Sr2Pt3Al5 in Ibam, #72 was studied in r2SCAN, where its interband ε2 (3 eV) equals 8.3 and its interband ε2 (5 eV) equals 7.8. Ni5ZnGa2 in I4/mmm, #139 was studied in r2SCAN, where its resistivity times mean free path along worst axis equals 17.1 ×10⁻¹⁶ Ω m². The (10-10) surface of YSi2 in P6/mmm (ending in Si over Y) was studied in r2SCAN, where its work function equals 4.56 eV. As measured, YSi2 (phase not stated) has a work function of 3.26 eV. A Sn-on-Zr substitution in Hf4ZrC4N in R3m, #160 (1 in 4) was studied in BEEF-vdW (remark: doubtful: it includes the strain energy of another functional's geometry), where its substitution energy equals 5.70 eV. Zr3Te2 in I4/mmm, #139 was studied in r2SCAN+D4, where its density equals 6.75 g/cm³, its energy above competing phases equals 37 meV/atom and its states at Fermi level equals 0.37 per eV per atom. Within LDA, Co5GaAl4 (110) in P4/mmm, #123 (6.0 Å film) (remark: doubtful: it includes the strain energy of another functional's geometry) is found to have a surface energy of 2.44 J/m2. Within r2SCAN+D3(BJ), W2SnS3Se3 in Cm (-1.6% biaxial strain in the (001) plane) (remark: without LO-TO splitting) is found to have a highest zone-center phonon frequency of 384 cm-1. Within r2SCAN+U+rVV10, MnCl3 in P-1, #2 is found to have an electron mass (at 4° from [111]) of 3.4 m_e and an electron mass (at 20° from [11−1]) of 5.3 m_e.